With DFT (r2SCAN), we obtain for Co2 Y1 Zn10 (Fmmm) a magnetic moment of 0.23 Bohr magnetons per atom.